r²SCAN gives AsBaO<sub>6</sub>Rh (P312) (temperature: 600 K) a v<sub>median</sub> of heat carriers along the axis of smallest κ of 2.0 km s⁻¹ and a median relaxation time τ of the heat carriers in the most thermally resistive direction of 6.5 ps.
r²SCAN gives InNZr<sub>2</sub> MAX phase (temperature: 300 K) a median group velocity of heat-carrying phonons along the direction of highest thermal conductivity of 1.7 km s⁻¹ and a median lifetime of phonons carrying heat along the best-conducting direction of 11 ps.